1. RhSF (P3m1, No. 156), F-on-S antisite: r²SCAN+rVV10 with HSE06 band edges unpaired electrons (charge +1) 0.00, unpaired electrons (charge 0) 1, unpaired electrons (charge -1) 2